[DFT (r2SCAN)] Y3RhGa3 [Cmcm]: total spin moment = 0.00 μB/formula unit
[r²SCAN+U] K2CuFeF6 [Fm-3m]: total spin moment = 0.00 μB/formula unit